DFT results

Crystal	Space group	System	Functional	Result
LiSr3TaO6	R-3c	-	r2SCAN	molar heat capacity at constant volume at 50 K 52 J/(mol K); molar heat capacity at constant volume at 100 K 120 J/(mol K); molar heat capacity at constant volume at 200 K 195 J/(mol K); molar heat capacity at constant volume at 298 K 229 J/(mol K); molar heat capacity at constant volume at 600 K 261 J/(mol K); molar heat capacity at constant volume at 1000 K 270 J/(mol K)
LaFeSi3	I4mm	-3% uniaxial strain along [110]	PBEsol+DMFT	γ 5.825 mJ/(mol K²)